DFT results

crystal & theory & cell volume V (Z = 4) [Å³] \\
\hline
TiN & SCAN & 75.90 \\